Formula & Symmetry & Functional & CIELAB lightness L* & CIELAB a* & CIELAB b* (+ yellow, − blue) & CIELAB chroma C* \\
\hline
TaNb3W2Mo6 & Immm & r2SCAN meta-GGA & 82 & 1 & -1 & 1 \\
Ce₂Ir₂Pb & P4/mbm & r2SCAN meta-GGA & 81 & 3 & 1 & 3 \\
Pd₂Zn₅ & C2/c & r2SCAN meta-GGA & 85 & 3 & 16 & 16 \\
Sc₃Zr₂Cu₃ & Immm & r2SCAN meta-GGA & 78 & -1 & 9 & 9 \\
SrNiZrS₃ & Cmcm & r2SCAN meta-GGA & 67 & 2 & 4 & 4 \\
CaNi₄Zn & F4̄3m & r2SCAN meta-GGA & 85 & -3 & 9 & 10 \\
ordered HfGa₀.₅Al₁.₅ & R3̄m & r2SCAN meta-GGA & 80 & 2 & 0.00 & 2 \\
YMg₂GaGe₂ & Pmc2₁ & r2SCAN meta-GGA & 80 & 0.00 & -2 & 2 \\
ScNiZnAl & F4̄3m & r2SCAN meta-GGA & 72 & 6 & 5 & 8 \\
NiIr₂Sn₄ & R3̄m & r2SCAN meta-GGA & 76 & 0.00 & 1 & 1 \\
CuIn₂Se₄ & C2/m & r2SCAN+rVV10 & 60 & -1 & -6 & 6 \\
Fe₅GaAl₂ & I4/mmm & r2SCAN meta-GGA & 76 & -1 & 3 & 3 \\
AgPdPt2O6 & Cmmm & r2SCAN meta-GGA & 66 & 0.00 & 0.00 & 0.00 \\
HfIn₂ & Cmcm & r2SCAN meta-GGA & 79 & 0.00 & -2 & 2 \\
Chevrel-phase ErMo₆Se₈ & - & r2SCAN meta-GGA & 73 & 1 & 2 & 3 \\
Ni₂IrB & Cmcm & r2SCAN meta-GGA & 83 & 1 & 7 & 7 \\